DFT results

Compound  Symmetry  Method  Conventional cell volume [Å³]  Number of atoms in the cell
Hf₂Sn₂PtSe₁₀  P3m1, trigonal  LDA  347.0  15